r2SCAN+U gives orthorhombic ferric vanadate in Cmcm a degree of spin polarisation of a current flowing in the best direction of 0.00 %, a largest altermagnetic splitting between spin-up and spin-down bands of 0.00 eV, an avg. altermagnetic splitting ΔE_avg of 0.000 eV and an energy of the lowest non-altermagnetic order relative to the lowest altermagnetic order of -2.8 meV per magnetic atom.